Computed values

| Crystal | Space group | Method | Result |
|---|---|---|---|
| copper rhodium sulfide (Cu3Rh3S8) | #166 | r²SCAN | first-neighbor distance r(Cu–S) 2.26 angstrom; first-neighbor distance r(Rh–S) 2.36 angstrom |
| Ti4Ta2In3N3 | C2/c | r²SCAN | V_zz at the Ta nucleus 6.91 ×10²¹ V/m²; asymmetry parameter η of the Ta EFG tensor 0.05; magnitude of e²qQ/h at the Ta site 530 MHz; highest Ta NQR frequency 114 MHz |